Q: What does r²SCAN give for CuIr3 (Cmmm) (uniaxial [100] strain of +1.2%)?
A: The mean atomic volume is 13.9 Å³ per atom.

Experiment gives Rb2O (Fm-3m) a density of 4.05 g/cm³ (fluorite, X-ray) and a cohesive energy of 2.58 eV per atom (heats of formation).
Task: estimate the r²SCAN result for antifluorite Rb2O.
Answer: calculated density 4.04 g/cm^3, formation energy with respect to competing phases -129 meV/atom and E_coh 2.50 eV atom⁻¹

Task: estimate the r²SCAN result for CaMg4In2 (P42/mnm).
Answer: N_3d(E_F) of Ca in states/(eV·Ca atom) 0.38, N_5s(E_F) of In in states/(eV·In atom) 0.048 and N_5p(E_F) of In in states/(eV·In atom) 0.68

Q: What does PET-OMAD-S (machine-learned potential) give for InAl3N3As (Pm) (at 4 GPa)?
A: The frequency of the lowest Γ-point optical mode (negative values denote imaginary frequencies) is 79.89 cm^-1.

Task: estimate the r2SCAN+rVV10 result for C10H12FeN6O2PdS4 (P-1).
Answer: energy above hull (E_hull) 281 meV/atom, E_coh 4.59 eV atom⁻¹ and calculated density 2.04 g/cm^3

Task: estimate the r²SCAN result for Mg3InSn4 (P4/mmm).
Answer: interband contribution to ε_2 at 3 eV 11 and interband contribution to ε_2 at 5 eV 1.9

Task: estimate the r2SCAN with HSE06 band edges result for a strontium vacancy in Ba3SrO4 (Cmmm) (growth conditions giving the lowest defect formation energy) (remark: further charges may be stable).
Answer: E_form (E_F at midgap) 0.39 eV

Q: What does r²SCAN give for the (10-11) surface of YIr3 (R-3m) (ending in Y over Ir and, on the other side, ending in Ir over Y)?
A: The surface energy γ̄ (mean of top and bottom surfaces) is 2.13 J m⁻² and the average isotropic surface stress (positive = tensile) is 3.1 N/m.

Q: What does r2SCAN+rVV10 give for LaHBr2 (P63/mmc) (calculated at 600 K)?
A: The phonon thermal conductivity in the a direction inside one 100 nm grain is 3.0 W/m·K, the single-grain lattice thermal conductivity κ_l (b axis, 100 nm grain) is 3.0 W/m·K and the phonon thermal conductivity in the c direction inside one 100 nm grain is 0.40 W/m·K.

Q: What does HSE give for Cr2PaNpO8 (C2)?
A: The theoretical energy gap is 2.92 eV.

Q: What does r²SCAN give for Al5SbAs4 (Immm)?
A: The frequency of the lowest Γ-point optical mode (negative values denote imaginary frequencies) is 49.09 cm^-1.

Task: estimate the r2SCAN with HSE06's shift result for amorphous Si82Mg18 oxynitride with 66% N (remark: a learned potential made the glass).
Answer: theoretical Tauc optical gap 4.911 eV and refractive index (633 nm) 1.879

Q: What does r2SCAN with HSE06 band edges give for antisite fluorine on the tellurium sublattice in Sr2TeF2 (I4/mmm)?
A: The ZPL for capture of a valence-band hole (initial charge state 0) is 2.22 eV, the E_rel (h⁺ capture at q = 0) is 0.73 eV, the average phonon energy ⟨ħω⟩ for hole trapping at a defect of charge 0 is 25 meV, the lower limit of the Huang-Rhys parameter for hole capture at q = 0 is 28.6, the classical activation energy for non-radiative capture of a hole by the defect with charge 0 is 0.76 eV and the emission peak energy for radiative hole capture in charge state 0 is 1.49 eV.

Task: estimate the r2SCAN+rVV10 result for Bi4GeS7 (P-3m1).
Answer: energy above hull (E_hull) 55 meV/atom, E_coh 3.36 eV atom⁻¹, calculated density 6.26 g/cm^3 and ΔH_f (incl. SOC) -0.269 eV atom⁻¹

Task: estimate the r²SCAN result for ZnSi23 (Pm-3n).
Answer: electron effective mass m* 0.84 m₀

Q: What does r²SCAN give for NdPtSn (P-62m)?
A: The formation energy is -1.14 eV atom⁻¹.

Q: What does HSE give for Al3BP3Sb (P3m1)?
A: The frequency of the lowest Γ-point optical mode (negative values denote imaginary frequencies) is 43.83 cm^-1.

Q: What does r2SCAN with HSE06 band edges give for F on O's site in CaP2O6 (Cc) (site 4a at 0.16 0.22 0.65, in the growth that favours it most)?
A: The E_form (E_F at midgap) is 1.16 eV.

Q: What does MACE-MPA-0 (machine-learned potential) give for BeCdSnPbP4 (I-4)?
A: The G_H is 28.05 GPa, the Young's modulus E in the Hill approximation is 73.66 GPa, the elastic stiffness constant C11 is 92.08 GPa, the elastic stiffness constant C12 is 50.62 GPa, the elastic stiffness constant C13 is 52.45 GPa and the elastic stiffness constant C33 is 96.91 GPa.

Task: estimate the r2SCAN+rVV10 result for Ca2Sb (I4/mmm).
Answer: average on-site harmonic force constant for calcium 60 N/m and average on-site harmonic force constant for antimony 70 N/m

Q: What does r²SCAN give for La3TiO4Cl5 (Pnma)?
A: The 5d-projected electron count per La site in the occupied bands is 1.1, the centre of gravity of the occupied La 5d states with respect to the top of the valence band is -2.30 eV, the 4f-projected electron count per La site in the occupied bands is 0.2, the centre of gravity of the occupied La 4f states with respect to the top of the valence band is -1.45 eV, the 3d-projected electron count per Ti site in the occupied bands is 2.0 and the centre of gravity of the occupied Ti 3d states with respect to the top of the valence band is -2.60 eV.

Task: estimate the r²SCAN result for InHfSbO6 (P-31c) (at 300 K).
Answer: frequency below which phonons contribute 50% of κ_L in 100 nm grains 84 cm^-1 and frequency below which phonons contribute 90% of κ_L in 100 nm grains 282 cm^-1

Q: What does r²SCAN give for YMgZr2Ir4 (R-3m)?
A: The lightness (L*) is 72, the a* coordinate in CIELAB color space is 6, the b* (CIELAB color) is 4 and the CIELAB chroma C* is 7.

Task: estimate the HSE result for ZrTe5 (Cmcm).
Answer: theoretical energy gap between occupied and unoccupied states 0.076 eV